DFT results

1. zincblende zinc telluride: r²SCAN+rVV10 unit cell volume (8 atoms) 225.0 Å³
2. CdZn2HgSeTe3 in Cm: N12 unit cell volume 478.9 Å³, number of atoms in the cell 16, volume per atom 29.93 Å³
3. C40 niobium disilicide in P6₂22: DFT-LDA unit cell volume (Z = 3) 127.4 Å³
4. InBaKF₆ in P3̄1c: r²SCAN unit cell volume 324.5 Å³, number of atoms in the cell 18